At the PBEsol+D3(BJ) level, CdZnSeTe [No. 25] shows a unit cell volume of 107.6 Å³ and a number of formula units Z of 1.

According to r²SCAN+rVV10, YReNSeF2 [No. 2] has a unit cell volume of 794.4 Å³ and a number of atoms in the cell of 48.

At the r²SCAN level, Cd3HgSTe3 [No. 160] shows a unit cell volume (hexagonal axes, 24 atoms) of 783.5 Å³.

At the MACE-MPA-0 (machine-learned potential) level, SrCaAg2Ni2Si4 [No. 21] shows a unit cell volume of 359.8 Å³ and a number of formula units Z of 2.

According to r²SCAN, CaTh2As3 [Immm] has a unit cell volume of 326.3 Å³ and a number of formula units Z of 2.

According to non-SCC DFTB (tight binding), 27R-SiC [No. 160] has a unit cell volume (hexagonal axes, Z = 27) of 569.4 Å³.

According to r²SCAN, Li7Ru6O18 [No. 12] has a unit cell volume (Z = 2) of 658.4 Å³.

At the PBEsol level, Ag12Sn3Sb [No. 25] shows a unit cell volume (Z = 1) of 292.8 Å³.

At the MACE-MPA-0 (machine-learned potential) level, Ba2PdCu [R3m] shows a unit cell volume (hexagonal axes) of 465.3 Å³, a number of formula units Z of 3 and a volume per atom of 38.78 Å³.

According to r²SCAN+rVV10, Br2Cl [Cmcm] has a unit cell volume of 366.5 Å³ and a number of formula units Z of 4.

According to r²SCAN, YSnF7 [No. 4] has a unit cell volume (18 atoms) of 269.3 Å³.

At the HISS level, MgCd3O4 [P-43m] shows a unit cell volume of 118.5 Å³ and a number of formula units Z of 1.

According to r²SCANh, L12 ErPt3 has a unit cell volume of 66.72 Å³ and a number of formula units Z of 1.

At the r²SCAN level, Pb2GeO4 [No. 135] shows a unit cell volume (Z = 4) of 435.7 Å³.

At the PBEsol level, TiZrSi2 [No. 12] shows a unit cell volume of 127.3 Å³ and a number of atoms in the cell of 8.

According to PBEsol, BaMg7O8 [No. 187] has a unit cell volume of 177.8 Å³ and a number of formula units Z of 1.

At the r²SCAN level, Ca2Rh4Sn3 [No. 64] shows a unit cell volume (Z = 4) of 707.8 Å³.

According to r²SCAN, YbTaO3 [No. 62] has a unit cell volume (20 atoms) of 244.2 Å³ and a volume per atom of 12.21 Å³.

According to r²SCAN, Mg3Cu2Si [P-3m1] has a unit cell volume of 96.00 Å³ and a number of atoms in the cell of 6.

At the r²SCAN level, NaBC5 [No. 6] shows a unit cell volume of 155.8 Å³ and a number of atoms in the cell of 14.

According to WC, MgZn3S2Se2 [No. 6] has a unit cell volume of 172.4 Å³ and a number of formula units Z of 1.

At the r²SCAN level, KCaAl2F9 [No. 20] shows a unit cell volume of 1975 Å³ and a number of formula units Z of 12.

At the PET-MAD-S 1.6 (machine-learned potential) level, Ag4HF3 [No. 221] shows a unit cell volume (Z = 1) of 114.0 Å³.

At the PBEsol level, TiMoSiC [P63mc] shows a unit cell volume (8 atoms) of 99.79 Å³ and a volume per atom of 12.47 Å³.

At the r²SCAN level, MnFe3PdB4 [No. 105] shows a unit cell volume of 163.4 Å³ and a number of formula units Z of 2.

At the r²SCAN level, IrPt [No. 166] shows a unit cell volume (hexagonal axes) of 88.75 Å³ and a number of formula units Z of 3.

According to GFN1-xTB (tight binding), Sn5Ge [F222] has a unit cell volume (Z = 4) of 512.7 Å³ and a volume per atom of 21.36 Å³.

According to PET-OMat-S (machine-learned potential), SrAlGaS4 [No. 23] has a unit cell volume of 338.1 Å³, a number of atoms in the cell of 14 and a volume per atom of 24.15 Å³.

According to HSE06+D3, Al2InGaSe2S2 [No. 1] has a unit cell volume of 628.9 Å³ and a number of atoms in the cell of 24.

At the PET-OMAD-S (machine-learned potential) level, Sn3GeSe4 [No. 123] shows a unit cell volume (8 atoms) of 201.4 Å³.

At the r²SCAN+rVV10 level, ZrAu [P4/mmm] shows a unit cell volume of 38.76 Å³ and a number of atoms in the cell of 2.

According to optB88-vdW, Sb4SeS2 [No. 166] has a unit cell volume (hexagonal axes, 21 atoms) of 579.0 Å³.